First-principles data

Task: estimate the r2SCAN with HSE06 band edges result for Si on N's site in 3R beta-CuSCN in R3m.
Answer: emission linewidth at 300 K for electron capture by the 0 charge state 0.43 eV

Task: estimate the r²SCAN result for BaSr₂TeO₆ in R3̄, No. 148.
Answer: electron occupation of the 2p subshell per oxygen atom 5.2 and band center ε_2p − E_VBM of occupied O states -1.70 eV

Task: estimate the r²SCAN result for PrAu₂In₄ in Pnma, No. 62.
Answer: CIELAB lightness 84, a* 0.00, CIELAB b* -2 and CIELAB chroma C* 2

Q: What does r²SCAN give for parsonsite (Pb₂UO₂(PO₄)₂)?
A: The elastic stiffness C45 is -4.0 GPa, the elastic stiffness C46 is -3.4 GPa and the elastic stiffness C56 is -4.0 GPa.

Task: estimate the PET-OMat-S (machine-learned potential) result for Rb₂TeO₄ in I4/mmm, No. 139.
Answer: GH 29.99 GPa, Young's modulus E in the Hill approximation 74.28 GPa, elastic tensor component C11 155.8 GPa, elastic tensor component C12 22.19 GPa, elastic tensor component C13 17.94 GPa and elastic tensor component C33 52.64 GPa

Q: What does r²SCAN give for Nb?
A: The interband ε2 at 0.5 eV is 4.0, the interband ε2 at 0.75 eV is 4.3, the interband ε2 at 1 eV is 6.8, the interband ε2 at 1.25 eV is 11, the interband ε2 at 1.5 eV is 14 and the interband ε2 at 2 eV is 18.

Task: estimate the r2SCAN+rVV10 result for C₁₁H₁₈O₃S₂ in P2₁, No. 4.
Answer: nearest-neighbour C–H distance 1.09 angstrom, nearest-neighbour C–O distance 1.42 angstrom and nearest-neighbour C–S distance 1.81 angstrom

Q: What does r²SCAN give for a (331) slab of Fe₂RuPd in Fm3̄m, No. 225?
A: The surface energy γ is 2.3 J m⁻².

Q: What does r²SCAN give for LiRuPb₂O₆ in I4/m, No. 87?
A: The D(E) averaged from about 0.2 eV below to about 0.2 eV above EF is 0.348 states/eV per atom.

Task: estimate the PET-OMat-S (machine-learned potential) result for Pt2Pd2Cd in Immm.
Answer: volume 16 A^3/atom

Q: What does HSE give for rorisite (CaFCl) in P4/nmm (-1.2% biaxial strain in the (001) plane)?
A: The calculated bandgap is 7.3 eV.

Q: What does HSE06+BSE give for FrRb2TaO4 in I-42m (on the lattice of FrK2TaO4)?
A: The binding energy Eb of the lowest-energy direct exciton is 0.819 eV and the 589 nm refractive index with excitonic contributions included is 1.780.

Task: estimate the r2SCAN+rVV10 with HSE06 band edges result for Br on Se's site in YScSe3 in C2/m (site 4i at 0.25 0 0.74).
Answer: (+1/0) charge transition level above the VBM 1.43 eV and (+1/0) charge transition level below the CBM 0.01 eV

Task: estimate the HSE result for O replacing P (O_P) in beta-RuP₄ in P1̄, No. 2 (site multiplicity 2, Wyckoff letter i, coordinates 0.27, 0.43, 0.45).
Answer: (+1/0) charge transition level above the VBM 1.01 eV, (+1/0) charge transition level below the CBM 0.91 eV, (0/-1) charge transition level above the VBM 1.47 eV and (0/-1) charge transition level below the CBM 0.45 eV

Task: estimate the r²SCAN result for a (001) slab of Cu₂ZnGeTe₂S₂ in Fmm2, No. 42 (terminated by a half-occupied layer of Te over 2 Cu).
Answer: electron work function 5.0 eV

Q: What does optPBE-vdW give for MoPt₂Cu in Cmmm, No. 65?
A: The D(E) averaged from about 0.4 eV below to about 0.4 eV above EF is 0.629 states/eV per atom.

Q: What does GGA-PBEsol give for Mg₅InSi in P4/mmm, No. 123 (remark: without LO-TO splitting)?
A: The top zone-centre optical mode is 295 cm^-1.

Task: estimate the r²SCAN result for Mg₃NiRu₂Sn₃ in P6̄2m, No. 189.
Answer: magnitude of e²qQ/h at the Ni site 18.4 MHz, position of the highest-frequency peak in the nickel NQR spectrum 9.21 MHz, principal EFG component Vzz at the Ru site 5.77 ×10²¹ V/m², Ru quadrupolar asymmetry parameter ηQ 0.00, magnitude of e²qQ/h at the Ru site 64.2 MHz and position of the highest-frequency peak in the ruthenium NQR spectrum 19.3 MHz

Task: estimate the r²SCAN result for SrMgIn2 in Pnma.
Answer: ρλ along the worst axis 46.8 ×10⁻¹⁶ Ω m²

Q: What does r²SCAN give for Cs₂TiSe₃ in Cmcm, No. 63?
A: The volume is 35 A^3/atom.

Task: estimate the r2SCAN + spin-orbit coupling result for CuC2NH2Br in P-1 (remark: The undoped crystal's own electrons and holes change the coefficient by 10 μV/K or more up to 10¹⁹ per cm³ at 900 K, and the second set's often at heavier doping and lower temperature too. Those values hang on the gap, and on giving electrons and holes the same relaxation time. r2SCAN usually makes a gap too narrow. HSE06 gives these bands a gap of 2.04 eV).
Answer: intrinsic carrier concentration at 600 K 5.3e+16 cm⁻³ and intrinsic carrier concentration at 900 K 2.5e+18 cm⁻³

Q: What does GGA-PBEsol give for MoPt₃ in Pm3̄m, No. 221?
A: The volume is 15 A^3/atom.

Q: What does r2SCAN+U give for FrAmW₂O₈ in P1̄, No. 2?
A: The ΔHf is -2.5 eV/atom.

Task: estimate the r2SCAN+rVV10 with HSE06 band edges result for the AlSb(110)/Gd₂Sn₂O₇(110) heterojunction (remark: 4f levels left out).
Answer: valence-band edge of the film above that of the substrate 3.05 eV and conduction-band edge of the film above that of the substrate 0.05 eV